Calculated properties

PrTaTe (space group P4/nmm) / DFT (PBE) / calculated band-gap energy: 0.00 eV
CsAuAs (space group Cmce) / r2SCAN meta-GGA / calculated band-gap energy: 0.69 eV